With mBEEF, we obtain for Pd5Fe4 in No. 139 a cell volume (Z = 2) of 247.3 Å³.
Calculations on Cu7K40AsO16Se8 in No. 42 with HSEsol yield a conventional cell volume (Z = 4) of 7618 Å³ and a volume per atom of 26.45 Å³.
With SevenNet-0 (machine-learned potential), we obtain for LiHfPd2 in Fm-3m a unit cell volume (16 atoms) of 259.8 Å³ and a volume per atom of 16.24 Å³.
With rVV10, we obtain for Ge2SSe3 in No. 8 a unit cell volume (12 atoms) of 342.7 Å³.
Calculations on Pb2SbI in No. 166 with HSE06 yield a conventional cell volume (hexagonal axes, 12 atoms) of 434.7 Å³.
With r2SCAN, we obtain for NH4NaLi2Lu3Be2F17 in No. 146 a volume of the unit cell (hexagonal axes) of 939.6 Å³ and a number of atoms in the cell of 90.
With r2SCAN, we obtain for ZnCaBa2 in No. 123 a unit-cell volume of 174.8 Å³ and a number of atoms in the cell of 4.
With revPBE+D3, we obtain for BaTi5O11 in P21/c a unit cell volume of 805.1 Å³, a number of formula units Z of 4 and a volume per atom of 11.84 Å³.
Calculations on YHoCl6 in No. 22 with r2SCAN+rVV10 yield a unit cell volume of 1945 Å³ and a number of atoms in the cell of 64.
Calculations on double perovskite NbAlSr2O6 with r2SCAN+D3 yield a unit cell volume (40 atoms) of 468.0 Å³.
Calculations on WCu in Pmma with PBE yield a volume of the unit cell (4 atoms) of 56.53 Å³.
Calculations on Ga2Y in No. 141 with r2SCAN yield a volume of the unit cell (Z = 4) of 250.3 Å³.
Calculations on Al5Ti2 in No. 12 with EAM (force field) yield a unit-cell volume of 229.1 Å³ and a number of atoms in the cell of 14.
Calculations on pyrochlore Ti2Lu2O7 with PBEsol yield a unit cell volume of 993.2 Å³ and a number of atoms in the cell of 88.
Calculations on Ba4Zn3GeF16 in P1 with r2SCAN yield a cell volume V (Z = 1) of 371.8 Å³.
With r2SCAN, we obtain for HgCs2S2 in No. 139 a unit-cell volume (10 atoms) of 435.2 Å³.